Task: estimate the r²SCAN result for AsTeY (space group Pnma, No. 62).
Answer: unit cell volume (Z = 4) 307.9 Å³ and volume per atom 25.66 Å³

Q: What does GGA-PBE give for HgSe₂Sn (space group R3̄m, No. 166)?
A: The unit cell volume (hexagonal axes, 12 atoms) is 314.7 Å³ and the volume per atom is 26.23 Å³.

Q: What does r2SCAN+rVV10 give for Bi₇K₈Mg₈Rh (space group P4mm, No. 99)?
A: The unit cell volume is 770.6 Å³ and the number of formula units Z is 1.

Q: What does r2SCAN+rVV10 give for Au₂CoGaSc₄ (space group R3̄m, No. 166)?
A: The unit cell volume (hexagonal axes, 24 atoms) is 432.1 Å³ and the volume per atom is 18.01 Å³.

Task: estimate the rev-vdW-DF2 result for AlBN₂ (space group P6̄2m, No. 189).
Answer: unit cell volume (Z = 3) 133.5 Å³ and volume per atom 11.12 Å³

Task: estimate the GGA-PBEsol result for HfO₁₀SiZr₃ (space group R3m, No. 160).
Answer: unit cell volume (hexagonal axes, Z = 3) 459.7 Å³ and volume per atom 10.21 Å³

Q: What does AM05 give for lutetium monosilicide (space group Cmcm, No. 63)?
A: The unit cell volume is 155.0 Å³ and the number of formula units Z is 4.

Q: What does PET-OMat-S+D3(BJ) (machine-learned potential) give for Li2SnF6 (space group P-31m)?
A: The unit cell volume (Z = 1) is 98.49 Å³ and the volume per atom is 10.94 Å³.

Task: estimate the GGA-PBE result for Hf₂O₈TiZr (space group C222, No. 21).
Answer: unit cell volume 327.5 Å³ and number of formula units Z 2

Task: estimate the r2SCAN+rVV10 result for BiLuO₆Sr₂ (space group P2₁/c, No. 14).
Answer: unit cell volume 287.4 Å³, number of formula units Z 2 and volume per atom 14.37 Å³

Task: estimate the r²SCAN result for VSbO5 (space group P41212).
Answer: unit cell volume (28 atoms) 434.6 Å³

Task: estimate the r²SCAN result for AgO₈Se₂Tl (space group C2/m, No. 12).
Answer: unit cell volume 361.4 Å³, number of atoms in the cell 24 and volume per atom 15.06 Å³

Q: What does vdW-DF2 give for CaO₆PbSrZr (space group R3, No. 146)?
A: The unit cell volume (hexagonal axes, Z = 3) is 457.0 Å³ and the volume per atom is 15.23 Å³.

Task: estimate the PET-MAD-S 1.6 (machine-learned potential) result for Cd₄MgS₅ (space group R3m, No. 160).
Answer: unit cell volume (hexagonal axes) 744.4 Å³ and number of formula units Z 3

Task: estimate the r²SCAN result for Mg₄N₃O₃Ti₂ (space group P3̄m1, No. 164).
Answer: unit cell volume 113.4 Å³ and number of formula units Z 1

Task: estimate the GGA-PBEsol result for In3GaAs3P (space group P4/mmm).
Answer: unit cell volume 169.1 Å³, number of formula units Z 1 and volume per atom 21.13 Å³

Task: estimate the r2SCAN+D3(BJ)-ATM result for Cl₄TeW (space group P1̄, No. 2).
Answer: unit cell volume 337.4 Å³ and number of atoms in the cell 12

Task: estimate the BEEF-vdW result for monoclinic tungsten dioxide (space group P2₁/c, No. 14).
Answer: unit cell volume 137.0 Å³ and number of atoms in the cell 12

Task: estimate the GGA-PBEsol result for CHfNTi (space group R3̄m, No. 166).
Answer: unit cell volume (hexagonal axes) 258.2 Å³, number of atoms in the cell 24 and volume per atom 10.76 Å³

Task: estimate the r²SCAN result for In₄La₅Mg₄ (space group I4/m, No. 87).
Answer: unit cell volume 776.4 Å³ and number of atoms in the cell 26

Task: estimate the HSE result for Cd₂CuGaTe₄ (space group I4̄2m, No. 121).
Answer: unit cell volume 502.0 Å³, number of atoms in the cell 16 and volume per atom 31.37 Å³

Task: estimate the r²SCAN result for Gd2LuTiO5N (space group Cmc21).
Answer: unit cell volume (Z = 4) 546.8 Å³ and volume per atom 13.67 Å³

Q: What does r²SCAN give for BiGaO₃ (space group R3c, No. 161)?
A: The unit cell volume (hexagonal axes) is 364.7 Å³ and the number of atoms in the cell is 30.

Task: estimate the r²SCAN result for HfO₈Sn₆ (space group R3̄, No. 148).
Answer: unit cell volume (hexagonal axes) 860.4 Å³, number of formula units Z 3 and volume per atom 19.12 Å³

Task: estimate the r²SCAN result for AgPSr (space group P6₃/mmc, No. 194).
Answer: unit cell volume 139.7 Å³, number of atoms in the cell 6 and volume per atom 23.29 Å³

Q: What does r²SCAN give for La₂NiRu (space group Amm2, No. 38)?
A: The unit cell volume is 184.8 Å³ and the number of atoms in the cell is 8.

Task: estimate the r²SCAN result for F₁₃Ir₂Rb₂ (space group P1̄, No. 2).
Answer: unit cell volume (Z = 2) 564.1 Å³

Task: estimate the GGA-PBEsol result for AlGaNP (space group P3m1, No. 156).
Answer: unit cell volume (Z = 2) 121.1 Å³

Task: estimate the HISS result for Mn₂Ni₄PdPt (space group Pmmm, No. 47).
Answer: unit cell volume 111.1 Å³, number of atoms in the cell 8 and volume per atom 13.89 Å³

Task: estimate the SevenNet-0 (machine-learned potential) result for Au3InBi2 (space group I4/mmm).
Answer: unit cell volume (12 atoms) 313.4 Å³

Task: estimate the r2SCAN+D3(BJ) result for silicon monotelluride (space group Cmc2₁, No. 36).
Answer: unit cell volume 229.0 Å³, number of formula units Z 4 and volume per atom 28.63 Å³

Task: estimate the GGA-PBE result for vacancy-ordered double perovskite rubidium hexachlorotellurate.
Answer: unit cell volume 1165 Å³ and number of formula units Z 4